Simulation summary

Formula; Space group; Method; Color coordinate L*; CIELAB a* (+ red, − green); b* (CIELAB color); CIELAB chroma C*
tetragonal La4Ni3Sb8; I-42m, No. 121; r²SCAN+rVV10; 71; 2; 3; 4